Computed values

1. Ba$_{2}$TiOF$_{6}$ in Cc: r2SCAN meta-GGA (remark: signs depend on the cell's orientation) ionic Pockels tensor component r$_{33}$^ion 12.0 pm/V, ionic Pockels tensor component r$_{11}$^ion -7.88 pm/V, ionic Pockels tensor component r$_{31}$^ion -7.69 pm/V, ionic Pockels tensor component r$_{51}$^ion 6.93 pm/V, ionic Pockels tensor component r$_{53}$^ion -5.72 pm/V, ionic Pockels tensor component r$_{13}$^ion 4.43 pm/V
2. BaTaNbS$_{6}$ in P3: r2SCAN and r2SCAN+rVV10 (remark: signs depend on the cell's orientation) ionic Pockels tensor component r$_{33}$^ion 10.7 pm/V, ionic Pockels tensor component r$_{11}$^ion -4.50 pm/V, ionic Pockels tensor component r$_{51}$^ion -0.31 pm/V, ionic Pockels tensor component r$_{13}$^ion -1.44 pm/V, ionic Pockels tensor component r$_{22}$^ion -0.78 pm/V, ionic Pockels tensor component r$_{41}$^ion -0.17 pm/V
3. CuAlTeSe in I2$_{1}$2$_{1}$2$_{1}$: r2SCAN meta-GGA (remark: signs depend on the cell's orientation) ionic Pockels tensor component r$_{41}$^ion -0.54 pm/V, ionic Pockels tensor component r$_{52}$^ion -0.42 pm/V, ionic Pockels tensor component r$_{63}$^ion -0.30 pm/V
4. ZnGeSe2 in P3m1: r2SCAN and r2SCAN+rVV10 (remark: signs depend on the cell's orientation) ionic Pockels tensor component r$_{51}$^ion 9.46 pm/V, ionic Pockels tensor component r$_{33}$^ion 3.46 pm/V, ionic Pockels tensor component r$_{22}$^ion -5.45 pm/V, ionic Pockels tensor component r$_{13}$^ion 2.45 pm/V
5. Bi2CrO6 in Aea2: r2SCAN meta-GGA (remark: signs depend on the cell's orientation) ionic Pockels tensor component r$_{33}$^ion -16.7 pm/V, ionic Pockels tensor component r$_{51}$^ion -13.2 pm/V, ionic Pockels tensor component r$_{13}$^ion -8.24 pm/V, ionic Pockels tensor component r$_{23}$^ion -3.12 pm/V, ionic Pockels tensor component r$_{42}$^ion -0.04 pm/V
6. Cu$_{2}$Ga$_{2}$Te$_{3}$S in C2: r2SCAN and r2SCAN+rVV10 (remark: signs depend on the cell's orientation) ionic Pockels tensor component r$_{43}$^ion -0.47 pm/V, ionic Pockels tensor component r$_{63}$^ion -0.54 pm/V, ionic Pockels tensor component r$_{32}$^ion -0.17 pm/V, ionic Pockels tensor component r$_{41}$^ion -0.32 pm/V, ionic Pockels tensor component r$_{52}$^ion -0.27 pm/V, ionic Pockels tensor component r$_{12}$^ion 0.48 pm/V
7. Ag$_{2}$In$_{2}$SiS$_{6}$ in Cc: r2SCAN meta-GGA (remark: signs depend on the cell's orientation) ionic Pockels tensor component r$_{11}$^ion -1.77 pm/V, ionic Pockels tensor component r$_{42}$^ion -1.26 pm/V, ionic Pockels tensor component r$_{53}$^ion 0.73 pm/V, ionic Pockels tensor component r$_{31}$^ion 0.74 pm/V, ionic Pockels tensor component r$_{23}$^ion -0.17 pm/V, ionic Pockels tensor component r$_{13}$^ion -0.46 pm/V
8. BaPdWO$_{6}$ in P312: r2SCAN meta-GGA (remark: signs depend on the cell's orientation) ionic Pockels tensor component r$_{22}$^ion 1.92 pm/V, ionic Pockels tensor component r$_{41}$^ion -0.78 pm/V
9. Li$_{8}$N$_{2}$Te in I4$_{1}$md: r2SCAN meta-GGA (remark: signs depend on the cell's orientation) ionic Pockels tensor component r$_{13}$^ion 0.32 pm/V, ionic Pockels tensor component r$_{33}$^ion 0.40 pm/V, ionic Pockels tensor component r$_{51}$^ion -0.05 pm/V
10. Zn$_{3}$Al$_{2}$S$_{6}$ in R3: r2SCAN meta-GGA (remark: signs depend on the cell's orientation) ionic Pockels tensor component r$_{33}$^ion -0.26 pm/V, ionic Pockels tensor component r$_{51}$^ion 0.29 pm/V, ionic Pockels tensor component r$_{13}$^ion 0.13 pm/V, ionic Pockels tensor component r$_{11}$^ion 0.34 pm/V, ionic Pockels tensor component r$_{41}$^ion 0.11 pm/V, ionic Pockels tensor component r$_{22}$^ion -0.05 pm/V
11. PKU-5 (Al4B6O15): r2SCAN meta-GGA (remark: signs depend on the cell's orientation) ionic Pockels tensor component r$_{33}$^ion -0.29 pm/V, ionic Pockels tensor component r$_{13}$^ion 0.32 pm/V, ionic Pockels tensor component r$_{51}$^ion 0.26 pm/V, ionic Pockels tensor component r$_{11}$^ion 0.19 pm/V, ionic Pockels tensor component r$_{22}$^ion -0.11 pm/V, ionic Pockels tensor component r$_{41}$^ion 0.04 pm/V
12. Ca$_{2}$GeP$_{2}$ in Cmc2$_{1}$: r2SCAN meta-GGA (remark: signs depend on the cell's orientation) ionic Pockels tensor component r$_{33}$^ion 0.15 pm/V, ionic Pockels tensor component r$_{51}$^ion -0.85 pm/V, ionic Pockels tensor component r$_{42}$^ion -0.54 pm/V, ionic Pockels tensor component r$_{23}$^ion 0.11 pm/V, ionic Pockels tensor component r$_{13}$^ion 0.07 pm/V
13. ordered RuSb$_{0.5}$As$_{1.5}$ in Pm: r2SCAN meta-GGA (remark: signs depend on the cell's orientation) ionic Pockels tensor component r$_{11}$^ion -0.32 pm/V, ionic Pockels tensor component r$_{23}$^ion -0.26 pm/V, ionic Pockels tensor component r$_{13}$^ion -0.22 pm/V, ionic Pockels tensor component r$_{53}$^ion 0.13 pm/V, ionic Pockels tensor component r$_{33}$^ion -0.20 pm/V, ionic Pockels tensor component r$_{51}$^ion -0.08 pm/V
14. lithium formate monohydrate (CH$_{3}$LiO$_{3}$): r2SCAN and r2SCAN+rVV10 (remark: signs depend on the cell's orientation) ionic Pockels tensor component r$_{13}$^ion -1.19 pm/V, ionic Pockels tensor component r$_{42}$^ion -1.40 pm/V, ionic Pockels tensor component r$_{33}$^ion 0.72 pm/V, ionic Pockels tensor component r$_{51}$^ion -0.37 pm/V, ionic Pockels tensor component r$_{23}$^ion 0.32 pm/V
15. Be2Si2AsP3 in C2: r2SCAN meta-GGA (remark: signs depend on the cell's orientation) ionic Pockels tensor component r$_{41}$^ion 0.12 pm/V, ionic Pockels tensor component r$_{52}$^ion 0.15 pm/V, ionic Pockels tensor component r$_{12}$^ion -0.24 pm/V, ionic Pockels tensor component r$_{61}$^ion -0.27 pm/V, ionic Pockels tensor component r$_{63}$^ion 0.17 pm/V, ionic Pockels tensor component r$_{43}$^ion 0.20 pm/V
16. V$_{2}$O$_{5}$ (vanadium pentoxide) in Cc: r2SCAN meta-GGA (remark: signs depend on the cell's orientation) ionic Pockels tensor component r$_{33}$^ion -13.2 pm/V, ionic Pockels tensor component r$_{11}$^ion -11.4 pm/V, ionic Pockels tensor component r$_{42}$^ion -6.26 pm/V, ionic Pockels tensor component r$_{62}$^ion -5.54 pm/V, ionic Pockels tensor component r$_{51}$^ion -4.65 pm/V, ionic Pockels tensor component r$_{31}$^ion 2.52 pm/V